First-principles data

DFT (r2SCAN) gives the (100) surface of Ba2PtZn2 (C2/m) (ending in Ba over Zn) a work function φ of 2.36 eV.
DFT (r2SCAN) gives tetragonal Nb7Ti (P4/mmm, no. 123) a lowest ω_opt(Γ) (< 0 if imaginary) of 102.1 cm^-1.
DFT (r2SCAN) predicts that the S 2p core level of orthorhombic Sb2S3 (reference: 2H-TaS2, in space group 194) has a binding energy relative to the valence band maximum of 160.73 eV, a core-level shift of -0.08 eV, a core-level binding energy shift due to initial-state effects of -0.10 eV and a screening contribution to ΔEB of 0.01 eV.
r²SCAN+rVV10 shifted to the HSE06 gap gives trigonal GaSiAsTe (P3m1, no. 156) a long-wavelength refractive index of 3.13, an electronic contribution to the dielectric constant of 9.81, an index of refraction at 589 nm of 3.67, an optical anisotropy Δn in the long-wavelength limit of 0.188, a birefringence at a wavelength of 589 nm of 0.082 and an optical absorption edge at 1 μm⁻¹ (direct transitions only) of 1.78 eV.
DFT (r2SCAN) gives CsMgPdF5 (Imma) an electron effective mass for density of states calculations of 7.6 mₑ, an effective density of states in the conduction band at 300 K of 5.2e+20 cm^-3, an E_CB2 − E_CB1 of 0.19 eV, a hole effective mass of 1.4 mₑ, a hole density-of-states effective mass of 4.0 mₑ and a valence-band effective DOS at 300 K of 2e+20 cm^-3.
MS-B86bl gives trigonal AgYSeS (P3m1, no. 156) (-1% biaxial strain in the (0001) plane) a mean atomic volume of 24.8 A^3/atom.
DFT (r2SCAN) predicts that hexagonal Ru6Ta7B8 (P6/m, no. 175) has a density of states at the Fermi energy including spin-orbit interaction of 0.40 per eV per atom and a cohesion energy calculated with SO coupling of 7.31 eV per atom.
hybrid DFT (HSE06) predicts that triclinic NbK2Si6O15 (P-1, no. 2) has a theoretical smallest direct gap of 2.39 eV.